[r2SCAN+SOC] ZrCl (zirconium monochloride) (R3̄m), electron carriers (remark: The undoped crystal's own electrons and holes change the coefficient by 10 μV/K or more up to 10²¹ per cm³ at 300 K, up to 10²¹ at 600 K and up to 10²¹ at 900 K, and the second set's often at heavier doping and lower temperature too. Those values hang on the overlap, and on giving electrons and holes the same relaxation time. r2SCAN can close a real gap. HSE06 gives these bands no gap): Seebeck coefficient at 300 K (doping 1e+18 per cm³) = -38 μV/K, Seebeck coefficient at 300 K (doping 1e+19 per cm³) = -39 μV/K, Seebeck coefficient at 300 K (doping 1e+20 per cm³) = -41 μV/K, Seebeck coefficient at 300 K (doping 1e+21 per cm³) = -42 μV/K
[HSE06+SOC] BiInS₃ (P2₁/m), electron carriers: Seebeck coefficient at 300 K (doping 1e+18 per cm³) = -393 μV/K, Seebeck coefficient at 300 K (doping 1e+19 per cm³) = -205 μV/K, Seebeck coefficient at 300 K (doping 1e+20 per cm³) = -74 μV/K, Seebeck coefficient at 300 K (doping 1e+21 per cm³) = -16 μV/K
[HSE06+SOC] CaAsO₃ (P1̄), electron carriers: Seebeck coefficient at 300 K (doping 1e+18 per cm³) = -630 μV/K, Seebeck coefficient at 300 K (doping 1e+19 per cm³) = -432 μV/K, Seebeck coefficient at 300 K (doping 1e+20 per cm³) = -238 μV/K, Seebeck coefficient at 300 K (doping 1e+21 per cm³) = -79 μV/K
[r2SCAN+SOC] laurionite-type barium hydroxychloride, electron carriers: Seebeck coefficient at 300 K (doping 1e+18 per cm³) = -424 μV/K, Seebeck coefficient at 300 K (doping 1e+19 per cm³) = -232 μV/K, Seebeck coefficient at 300 K (doping 1e+20 per cm³) = -79 μV/K, Seebeck coefficient at 300 K (doping 1e+21 per cm³) = -41 μV/K